Simulation summary

Q: What does r²SCAN give for CuAlSeS (space group Cc)?
A: The volume of the conventional unit cell is 318.6 Å³ and the number of formula units Z is 4.

Q: What does BLYP+D3 give for the cadmium zinc oxide Cd3ZnO4 (space group Cmmm)?
A: The unit cell volume is 210.6 Å³ and the number of formula units Z is 2.

Q: What does vdW-DF-C09 give for the tin lead oxide SnPbO2 (space group Cmc21)?
A: The unit cell volume is 279.4 Å³ and the number of formula units Z is 4.

Task: estimate the r²SCAN result for Na2HgSnSSe3 (space group Cm).
Answer: volume of the conventional unit cell 436.6 Å³ and number of atoms in the cell 16

Q: What does HSE give for Cr3Si-type Nb3Si?
A: The cell volume (Z = 2) is 131.1 Å³.

Task: estimate the r2SCAN+rVV10 result for the rubidium tin bismuth phosphide Rb2Sn2BiP (space group P3m1).
Answer: conventional cell volume 212.6 Å³, number of formula units Z 1 and volume per atom 35.43 Å³

Q: What does HISS give for the Ta-Nb compound TaNb6 (space group I4/mmm)?
A: The volume of the conventional unit cell is 250.3 Å³ and the number of atoms in the cell is 14.

Q: What does r²SCAN give for the Er-Pd-Al compound ErPdAl (space group Pnma)?
A: The cell volume (Z = 4) is 230.8 Å³.

Q: What does GGA-PBE give for HoFe2SiC (space group Cmcm)?
A: The unit cell volume (Z = 4) is 261.4 Å³.

Q: What does r²SCAN give for Sr3Sc2O5Te (space group P4/mmm)?
A: The unit-cell volume (11 atoms) is 191.7 Å³.

Q: What does PET-OMAD-S (machine-learned potential) give for SiGe (space group Imm2)?
A: The unit cell volume is 254.7 Å³ and the number of atoms in the cell is 12.

Task: estimate the DFT-LDA result for ZnGeN2 (space group Ima2).
Answer: unit cell volume 209.2 Å³ and number of atoms in the cell 16